Computed values

formula & space group & method & result \\
\hline
Ba2Al6SnTe12 & C2 & r2SCAN meta-GGA & cell volume V 2945 Å³; number of atoms in the cell 84; volume per atom 35.06 Å³ \\
In4PAs2Sb & No. 25 & GFN1-xTB (tight binding) & cell volume V 232.2 Å³; number of formula units Z 1 \\
Rh2ZrSb & P63/mmc & r2SCAN meta-GGA & unit cell volume (8 atoms) 142.9 Å³; volume per atom 17.86 Å³ \\
Li4Bi3SbSe8 & No. 166 & r2SCAN+rVV10 & unit cell volume (hexagonal axes, 48 atoms) 1135 Å³ \\
Hg3BeSe4 & No. 121 & r2SCAN meta-GGA & cell volume 411.7 Å³; number of formula units Z 2 \\
TaSn2Se6 & C2/m & rVV10 & unit cell volume 482.8 Å³; number of formula units Z 2; volume per atom 26.82 Å³ \\
Mn13Si3 & No. 99 & r2SCAN meta-GGA & conventional cell volume (16 atoms) 200.6 Å³ \\
GeRuS & No. 31 & r2SCAN meta-GGA & unit cell volume 286.2 Å³; number of formula units Z 6 \\
ZnMoN2 & No. 160 & r2SCAN meta-GGA & unit cell volume (hexagonal axes) 118.0 Å³; number of atoms in the cell 12 \\
Cd2SiO4 & I4/mmm & GGA-PBEsol & unit-cell volume (Z = 2) 146.9 Å³ \\
Sn2GeSSe5 & No. 156 & DFT-LDA & volume of the conventional unit cell 206.4 Å³; number of atoms in the cell 9; volume per atom 22.93 Å³ \\
Pd4Cd3Ag2 & No. 71 & GGA-PBEsol & cell volume V 294.7 Å³; number of formula units Z 2 \\
HfZrV2Se8 & No. 12 & rVV10 & unit-cell volume (24 atoms) 563.2 Å³ \\
PbGe3 & No. 160 & optB86b-vdW & volume of the unit cell (hexagonal axes) 680.5 Å³; number of formula units Z 6; volume per atom 28.35 Å³ \\
GeSiO4 & No. 150 & GGA-PBEsol & conventional cell volume 201.8 Å³; number of atoms in the cell 12; volume per atom 16.82 Å³ \\
MgGa2Se2Te2 & No. 5 & MACE-MPA-0 (machine-learned potential) & conventional cell volume (Z = 2) 418.8 Å³; volume per atom 29.91 Å³ \\
thorium oxide (ThO2) & No. 225 & r2SCAN meta-GGA & cell volume (Z = 4) 175.8 Å³ \\
La4IrZn3 & No. 69 & r2SCAN meta-GGA & cell volume 812.1 Å³; number of formula units Z 4; volume per atom 25.38 Å³ \\
Ca2RuZnO6 & I4/m & r2SCAN meta-GGA & cell volume V 227.7 Å³; number of atoms in the cell 20 \\
yttrium dioxymonocyanamide (Y2O2(CN2)) & No. 194 & r2SCAN meta-GGA & volume of the unit cell (Z = 2) 194.7 Å³ \\
SnSi4C5 & No. 156 & GGA-PBE & volume of the conventional unit cell 116.1 Å³; number of formula units Z 1 \\
CsCoS2 & No. 122 & r2SCAN meta-GGA & conventional cell volume (16 atoms) 424.8 Å³ \\
TaNbVN3 & No. 6 & GGA-PBE & cell volume (Z = 2) 122.9 Å³; volume per atom 10.24 Å³ \\
YCuSe2 & No. 156 & r2SCAN meta-GGA & unit cell volume 92.36 Å³; number of atoms in the cell 4; volume per atom 23.09 Å³ \\